Calculated properties

When LaMg5Ru2 in P42/ncm, no. 138 is calculated with r²SCAN, the dNN(La–Ru) is 2.47 Å and the dNN(Mg–Ru) is 2.67 Å.
When Na2LaCeSn2 in P-6m2, no. 187 is calculated with r²SCAN, the dNN(Ce–Sn) is 3.23 Å, the dNN(La–Sn) is 3.23 Å and the shortest Na–Na distance is 3.30 Å.